Simulation summary

Formula & Space group & Theory & Remark & Result \\
\hline
Rb$_{2}$ZnSeS & P2$_{1}$/m, #11 & r2SCAN+rVV10 & - & energy above hull 109 meV/atom; cohesive energy 2.96 eV/atom; density 3.57 g/cm³ \\
MgCoFe$_{4}$O$_{8}$ & R3m, #160 & r2SCAN+U & - & energy above hull 13 meV/atom; density 4.85 g/cm³ \\
LaNdH$_{2}$I$_{4}$ & P$\bar{6}$m2, #187 & r2SCAN+rVV10 & 4f levels left out & energy above hull 3 meV/atom; density 5.64 g/cm³; formation energy with spin-orbit coupling -1.460 eV/atom \\
Ba2ThTiS6 & C2/m & r2SCAN+rVV10 & - & energy above hull 81 meV/atom; cohesive energy 5.55 eV/atom; density 4.79 g/cm³; formation energy with spin-orbit coupling -2.132 eV/atom \\